BiCs3F7 in Cm was studied in DFT-r2SCAN, where its mean Bader basin volume (Cs) equals 36.8 Å³, its mean Bader basin volume (Bi) equals 14.2 Å³ and its mean Bader basin volume (F) equals 17.2 Å³.
Within DFT-r2SCAN, CsCl-type Mg0.5Hg0.5 is found to have a mean Bader basin volume (Mg) of 6.8 Å³ and a mean Bader basin volume (Hg) of 34.3 Å³.
Within r2SCAN+rVV10, CsEuZnTe3 in Cmcm is found to have a mean Bader basin volume (Cs) of 39.3 Å³, a mean Bader basin volume (Eu) of 20.0 Å³, a mean Bader basin volume (Zn) of 16.9 Å³ and a mean Bader basin volume (Te) of 48.3 Å³.
Within DFT-r2SCAN, Rh2CuSi in P4/mmm is found to have a mean Bader basin volume (Rh) of 15.4 Å³, a mean Bader basin volume (Cu) of 11.0 Å³ and a mean Bader basin volume (Si) of 8.6 Å³.
Ba4O12Os3Zr in R-3m was studied in DFT-r2SCAN, where its mean Bader basin volume (Ba) equals 22.4 Å³, its mean Bader basin volume (Zr) equals 9.9 Å³, its mean Bader basin volume (Os) equals 11.4 Å³ and its mean Bader basin volume (O) equals 12.6 Å³.
Ni2PtCu in I4/mmm was studied in DFT-r2SCAN, where its mean Bader basin volume (Ni) equals 10.5 Å³, its mean Bader basin volume (Pt) equals 17.0 Å³ and its mean Bader basin volume (Cu) equals 10.3 Å³.
BiGa2Se4 in P4/nnc was studied in r2SCAN+rVV10, where its mean Bader basin volume (Bi) equals 29.4 Å³, its mean Bader basin volume (Ga) equals 13.8 Å³ and its mean Bader basin volume (Se) equals 32.3 Å³.
Within DFT-r2SCAN, Li3O4Os in P2/c is found to have a mean Bader basin volume (Li) of 2.9 Å³, a mean Bader basin volume (Os) of 10.8 Å³ and a mean Bader basin volume (O) of 13.2 Å³.
Ti4CON2 in P2/m was studied in DFT-r2SCAN, where its mean Bader basin volume (Ti) equals 7.9 Å³, its mean Bader basin volume (C) equals 12.4 Å³, its mean Bader basin volume (O) equals 10.9 Å³ and its mean Bader basin volume (N) equals 11.3 Å³.
Fe2Lu in P6_3/mmc was studied in DFT-r2SCAN, where its mean Bader basin volume (Lu) equals 14.7 Å³ and its mean Bader basin volume (Fe) equals 16.3 Å³.
Within DFT-r2SCAN, Ag4In4La3 in Immm is found to have a mean Bader basin volume (La) of 25.1 Å³, a mean Bader basin volume (Ag) of 26.0 Å³ and a mean Bader basin volume (In) of 24.8 Å³.
Within r2SCAN+rVV10, CoCs2S2 in Ibam is found to have a mean Bader basin volume (Cs) of 37.5 Å³, a mean Bader basin volume (Co) of 12.5 Å³ and a mean Bader basin volume (S) of 32.9 Å³.
Within DFT-r2SCAN, Ba3La3NbO18Ti4 in R3m is found to have a mean Bader basin volume (Ba) of 20.1 Å³, a mean Bader basin volume (La) of 18.3 Å³, a mean Bader basin volume (Ti) of 6.8 Å³, a mean Bader basin volume (Nb) of 9.0 Å³ and a mean Bader basin volume (O) of 12.3 Å³.
Within DFT-r2SCAN, AlAuCu2 in Pmmn is found to have a mean Bader basin volume (Cu) of 12.7 Å³, a mean Bader basin volume (Au) of 22.0 Å³ and a mean Bader basin volume (Al) of 7.0 Å³.
Within DFT-r2SCAN, IrO6Ra2Y in Fm-3m is found to have a mean Bader basin volume (Ra) of 24.8 Å³, a mean Bader basin volume (Y) of 11.9 Å³, a mean Bader basin volume (Ir) of 11.2 Å³ and a mean Bader basin volume (O) of 13.0 Å³.
Au5Ga in Cmmm was studied in DFT-r2SCAN, where its mean Bader basin volume (Au) equals 18.2 Å³ and its mean Bader basin volume (Ga) equals 12.7 Å³.
CrF4Sr in I4/mcm was studied in r2SCAN+U, where its mean Bader basin volume (Sr) equals 16.0 Å³, its mean Bader basin volume (Cr) equals 12.3 Å³ and its mean Bader basin volume (F) equals 14.8 Å³.
CdClF6P in P1 was studied in r2SCAN+rVV10, where its mean Bader basin volume (Cd) equals 16.0 Å³, its mean Bader basin volume (P) equals 2.2 Å³, its mean Bader basin volume (Cl) equals 28.4 Å³ and its mean Bader basin volume (F) equals 13.2 Å³.
Br4Cl2Rb2Se in I4/mmm was studied in r2SCAN+rVV10, where its mean Bader basin volume (Rb) equals 27.9 Å³, its mean Bader basin volume (Se) equals 14.8 Å³, its mean Bader basin volume (Br) equals 35.2 Å³ and its mean Bader basin volume (Cl) equals 30.8 Å³.
Within r2SCAN+rVV10, C10H20O3S2 in P-1 is found to have a mean Bader basin volume (C) of 7.9 Å³, a mean Bader basin volume (H) of 6.3 Å³, a mean Bader basin volume (O) of 13.5 Å³ and a mean Bader basin volume (S) of 26.0 Å³.
NbRhSn half-Heusler was studied in DFT-r2SCAN, where its mean Bader basin volume (Nb) equals 15.7 Å³, its mean Bader basin volume (Rh) equals 21.5 Å³ and its mean Bader basin volume (Sn) equals 21.4 Å³.
F6KRe in R-3m was studied in DFT-r2SCAN, where its mean Bader basin volume (K) equals 19.4 Å³, its mean Bader basin volume (Re) equals 10.2 Å³ and its mean Bader basin volume (F) equals 15.3 Å³.
Ag3Ca3Pd2 in P-62m was studied in DFT-r2SCAN, where its mean Bader basin volume (Ca) equals 14.0 Å³, its mean Bader basin volume (Pd) equals 27.3 Å³ and its mean Bader basin volume (Ag) equals 27.2 Å³.
Within r2SCAN+rVV10, C2CuN3 in Cmcm is found to have a mean Bader basin volume (Cu) of 16.1 Å³, a mean Bader basin volume (C) of 6.1 Å³ and a mean Bader basin volume (N) of 16.0 Å³.